Computed values

HgNi2I6 (space group P-31m) was studied in r2SCAN+U+rVV10, where its separation of the two highest valence bands in the VBM spin channel equals 0.00 eV.
Interstitial N in Mg2VN3 (space group Cmc21) was studied in r2SCAN with HSE06 band edges, where its zero-phonon line for electron capture in charge state +1 equals 2.25 eV, its structural relaxation energy after a defect of charge +1 captures an electron equals 1.12 eV, its emission peak energy for radiative electron capture in charge state +1 equals 1.14 eV and its emission linewidth at room temperature for electron capture by the +1 charge state equals 0.75 eV.
Within r2SCAN+rVV10, Cu₅As (space group Cmmm) is found to have a magnetic moment of 0.00 μ_B/atom.
RbHfTiN3 (space group Cmcm) was studied in DFT-r2SCAN, where its SOC-corrected cohesive energy equals 5.74 eV/atom.
ordered CaS₀.₅Se₀.₅ (space group P4/mmm) was studied in DFT-HSE06, where its calculated electronic band gap equals 3.21 eV.
Within DFT-r2SCAN, Pt₉CuGa₂ (space group P4/mmm) is found to have a R(450 nm) of 62 %, a R(550 nm) of 65 %, a R(633 nm) of 62 % and a R(650 nm) of 61 %.
Cu₂ScAlS₃Se (space group P1) was studied in DFT-PBEsol (remark: doubtful), where its hole effective mass (harmonic mean over directions) equals 1.001 m_0.
Within r2SCAN+rVV10, AgBiSBr₂ (space group Cmcm) is found to have a formation energy of -0.57 eV/atom.
Within r2SCAN+rVV10 shifted to the HSE06 gap, CsTlY₂Se₄ (space group P6̄m2) is found to have a calculated absorption onset relative to the band gap of 0.84 eV, a direct optical absorption onset E_onset at 10 μm⁻¹ of 3.52 eV, a direct absorption coefficient at 589 nm of 0.00 per μm and an ideal solar conversion efficiency of a 0.5 micron thick PV cell without phonon-assisted absorption of 2.6 %.
Within DFT-PBEsol, AgAlGeO₄ (space group I4̄) ((001) biaxial strain, ε_∥ = +2.4%, ε_⊥ = 0) is found to have a calculated minimum direct band gap of 0.978 eV.
Within DFT-r2SCAN, GdAuAl₄Ge₂ (space group R3̄m) is found to have a mean atoms-in-molecules (AIM) charge on Gd of 1.55 e, a mean atoms-in-molecules (AIM) charge on Au of -4.11 e, a mean atoms-in-molecules (AIM) charge on Al of 1.84 e and a mean atoms-in-molecules (AIM) charge on Ge of -2.41 e.
Within DFT-r2SCAN, Nb₂CS MAX phase (space group P6₃/mmc) is found to have an intraband plasma frequency of 4.94 eV, a Fermi velocity v_F (rms) of 5.27 ×10⁵ m/s, a product of resistivity and mean free path of 11.8 ×10⁻¹⁶ Ω m², a smallest intraband plasma frequency of 2.92 eV, a largest principal value of ω_p of 5.69 eV and a ρλ product along the best axis of 9.15 ×10⁻¹⁶ Ω m².
MnF₄ (manganese tetrafluoride) (space group Cmce) was studied in r2SCAN+U+rVV10, where its exfoliation energy per unit area equals 17.5 meV Å⁻², its per-atom exfoliation energy equals 41 meV per atom, its IE (monolayer) equals 10.18 eV and its single-layer electron affinity equals 8.71 eV.
Cs₂ZnSe₂ (space group Ibam) was studied in r2SCAN+rVV10, where its mean atoms-in-molecules (AIM) charge on Cs equals 0.77 e, its mean atoms-in-molecules (AIM) charge on Zn equals 0.76 e and its mean atoms-in-molecules (AIM) charge on Se equals -1.15 e.
Within r2SCAN+U, cubic BaVO₃ (remark: has imaginary modes) is found to have a most imaginary phonon frequency of -430 cm^-1.
La₂Au₃Si (space group Fmmm) was studied in DFT-r2SCAN, where its worst-axis ρ_0λ equals 27.8 ×10⁻¹⁶ Ω m².
Within r2SCAN with spin–orbit coupling, Ba₄Te₂SeS (space group P2/m) is found to have an electrical conductivity per relaxation time σ/τ of the undoped material at 900 K of 0.00015 ×10¹⁸ per Ω m s.
Cs₃O(NO₂) (space group I4cm) was studied in DFT-r2SCAN, where its E above hull equals 11 meV per atom, its atomization energy per atom equals 3.23 eV/atom and its density equals 4.17 g cm⁻³.
Within DFT-r2SCAN, CuIn₃P₂S₂ (001) (space group P4̄m2) (remark: may be polar) is found to have a surface energy per unit area of 0.93 J/m².
Y₄SbAs₂Se (space group P2/m) was studied in r2SCAN+rVV10, where its PDOS(E_F) of yttrium 4d orbitals per eV per atom of Y equals 0.36, its PDOS(E_F) of antimony 5s orbitals per eV per atom of Sb equals 0.002, its PDOS(E_F) of antimony 5p orbitals per eV per atom of Sb equals 0.086, its PDOS(E_F) of arsenic 4s orbitals per eV per atom of As equals 0.002, its PDOS(E_F) of arsenic 4p orbitals per eV per atom of As equals 0.058 and its PDOS(E_F) of selenium 4p orbitals per eV per atom of Se equals 0.050.
La₅Pb₃As (space group P6₃/mcm) was studied in DFT-r2SCAN, where its elastic shear modulus equals 28.8 GPa, its Young's modulus of elasticity equals 72.8 GPa, its Poisson's ratio equals 0.26, its density equals 7.68 g cm⁻³, its bulk modulus equals 49.4 GPa and its universal anisotropy equals 0.44.
In₅GaN₆ (space group C222) was studied in DFT-r2SCAN, where its density equals 6.796 g cm⁻³, its average distance from each atom to its closest neighbor equals 2.081 Å, its a-axis lattice constant equals 4.915 Å, its length of lattice vector b equals 14.72 Å, its c equals 4.915 Å and its ⟨d⟩ from the N site to its 4 NNs equals 2.129 Å.
FeP₂TeO₈ (space group P1̄) was studied in r2SCAN+U, where its elastic shear modulus equals 16.6 GPa, its Young's modulus of elasticity equals 38.6 GPa, its Poisson's ratio equals 0.16, its density equals 3.66 g cm⁻³, its bulk modulus equals 14.5 GPa and its universal anisotropy equals 2.8.
NpTeCl9 (space group P-1) was studied in r2SCAN+rVV10, where its atomization energy per atom equals 3.03 eV/atom, its density equals 3.58 g cm⁻³ and its formation energy per atom including spin-orbit coupling equals -1.316 eV/atom.